Computed values

With DFT (r2SCAN), we obtain for AsNb2Ni [No. 11] a unit-cell volume (8 atoms) of 123.0 Å³ and a volume per atom of 15.37 Å³.
Calculations on Na2Cu2HfTe4 [C2/m] with r2SCAN+D3(BJ)-ATM yield a cell volume of 452.1 Å³, a number of formula units Z of 2 and a volume per atom of 25.12 Å³.